Simulation summary

Compound  Space group  Method  Bulk elastic modulus [GPa]
Ag4Zn3Al2  P-1  r²SCAN  105